DFT results

Calculations on Cr<sub>2</sub>CsTe<sub>4</sub> (P2/m) with r2SCAN+DMFT at 600 K with a fixed double counting, paramagnetic, with an assumed rate for phonons (remark: with mostly assumed scattering) yield a ρ<sub>DMFT</sub>(600 K) of 234 μΩ cm and a DFT+DMFT thermopower S(600 K) of -21.2 μV/K.
With r2SCAN+DMFT at 600 K with a fixed double counting, paramagnetic, with an assumed rate for phonons, we obtain for Pd<sub>5</sub>Mn<sub>3</sub> (Cmmm) a ρ<sub>DMFT</sub>(600 K) of 91 μΩ cm and a DFT+DMFT thermopower S(600 K) of 30.2 μV/K.